Calculated properties

formula	space group	method	result
Mg5FeRh6	Immm	r2SCAN	energy above hull 4 meV/atom; cohesive energy 4.27 eV/atom; states at Fermi level 0.46 per eV per atom; unenhanced Sommerfeld coefficient 13.1 mJ/(mol K²); density 7.61 g/cm³
FeOTe	Cmmm	r2SCAN	energy above hull 214 meV/atom; cohesive energy 4.02 eV/atom; states at Fermi level 0.51 per eV per atom; unenhanced Sommerfeld coefficient 3.57 mJ/(mol K²); density 6.49 g/cm³; formation energy with spin-orbit coupling -0.760 eV/atom
Ca2GeN2	Cmce	r2SCAN	energy above hull 6 meV/atom; cohesive energy 4.49 eV/atom; states at Fermi level 0.04 per eV per atom; unenhanced Sommerfeld coefficient 0.45 mJ/(mol K²); density 3.83 g/cm³
YScS	P3m1	r2SCAN	energy above hull 79 meV/atom; cohesive energy 5.13 eV/atom; states at Fermi level 0.53 per eV per atom; unenhanced Sommerfeld coefficient 3.72 mJ/(mol K²); density 3.92 g/cm³